DFT results

Formula	Space group	Method	Remark	Result
C15H11NO2S	P-1	r²SCAN+rVV10	-	V/N 10.0 Å3/atom
InAgCa4N2	Amm2	DFT (r2SCAN)	-	product of resistivity and electron mean free path along the least favourable axis 254 ×10⁻¹⁶ Ω m²
Ta3GaC	Cmcm	r²SCAN+SOC	doubtful: it includes the strain energy of another functional's geometry	formation enthalpy -0.59 eV per atom
AlIn4P3Sb2	Imm2	DFT (r2SCAN)	-	formation enthalpy -0.33 eV per atom